Compound, Symmetry, Method, Result
TaHf2S4Se2, Cm, rVV10, cell volume V (18 atoms) 408.2 Å³
CdPtF6, R-3, PBEsol, "cell volume V (hexagonal axes, 24 atoms) 330.5 Å³"
Sc2TlP, P63/mmc, r²SCAN+rVV10, cell volume V 174.6 Å³; number of formula units Z 2
Tl2ClI, Amm2, rVV10, cell volume V 286.4 Å³; number of formula units Z 2
SrMgPdAg, R3m, r²SCAN, cell volume V (hexagonal axes) 295.4 Å³; number of formula units Z 3
HgIn2Te4, I-42m, rVV10, cell volume V 512.7 Å³; number of atoms in the cell 14; volume per atom 36.62 Å³
Ba2AgO2F, R-3m, HSE06, "cell volume V (hexagonal axes, Z = 3) 411.2 Å³"
SrAg2, Imma, PBE, cell volume V (Z = 4) 316.1 Å³
SiC, R3m, optB88-vdW, cell volume V (hexagonal axes) 185.4 Å³; number of formula units Z 6; volume per atom 15.45 Å³
Na2CaTeS4, Imma, r²SCAN, cell volume V 722.2 Å³; number of formula units Z 4
Zr3Be4Se, P-6m2, r²SCAN, cell volume V (Z = 1) 122.6 Å³
SrCaAg2, Fm-3m, LDA, cell volume V 398.6 Å³; number of atoms in the cell 16; volume per atom 24.91 Å³
NbMo7, P4/mmm, HSE06, cell volume V (8 atoms) 125.3 Å³; volume per atom 15.66 Å³
ScPt2Ga, I4/mmm, HSE12s, cell volume V (8 atoms) 125.8 Å³
Cd3Zn2S3Se2, Cm, PBE, cell volume V (20 atoms) 503.7 Å³; volume per atom 25.18 Å³
LiMo2O4, Imma, r²SCAN+U, cell volume V (Z = 4) 333.2 Å³; volume per atom 11.90 Å³
RuCu2Al, Fm-3m, MACE-MPA-0 (machine-learned potential), cell volume V (Z = 4) 208.1 Å³
Ag5CuF6, P-1, r²SCAN, cell volume V 166.7 Å³; number of atoms in the cell 12
CsB3O5, P212121, BEEF-vdW, cell volume V 523.4 Å³; number of formula units Z 4
CaPd2Ge2, I4/mmm, PBEsol, cell volume V (Z = 2) 183.9 Å³; volume per atom 18.39 Å³
In3P2As, I-4m2, PET-OMat-S (machine-learned potential), cell volume V (Z = 2) 329.8 Å³; volume per atom 27.48 Å³
Ba4Cu4Co2O4SeS3, Amm2, PBEsol, cell volume V (36 atoms) 597.9 Å³
NaLiBi2F12, R-3m, PET-MAD-S 1.6 (machine-learned potential), cell volume V (hexagonal axes) 850.7 Å³; number of formula units Z 3
Sc2Te2S, R-3m, r²SCAN+D3(BJ), cell volume V (hexagonal axes) 387.8 Å³; number of atoms in the cell 15
HfTiGeSi3, C2, r²SCAN, cell volume V 185.6 Å³; number of formula units Z 2
HfNb2TiSi8, Amm2, MACE-MPA-0 (machine-learned potential), cell volume V (24 atoms) 362.9 Å³
LiSrBi, Pnma, r²SCAN, cell volume V (12 atoms) 348.4 Å³; volume per atom 29.03 Å³
TlZn2SbTe4, P-3m1, r²SCAN+rVV10, cell volume V (Z = 1) 250.8 Å³; volume per atom 31.35 Å³
Y3AlN4, Pm, SevenNet-l3i5 (machine-learned potential), cell volume V 126.8 Å³; number of formula units Z 1
BaNi2GaSi, I4mm, PET-OMat-S (machine-learned potential), cell volume V 200.7 Å³; number of formula units Z 2
Mg2SnGeO6, R3, PBEsol, cell volume V (hexagonal axes) 311.2 Å³; number of atoms in the cell 30
Ti2ZrMoSi4, C2/m, r²SCAN, cell volume V (16 atoms) 253.0 Å³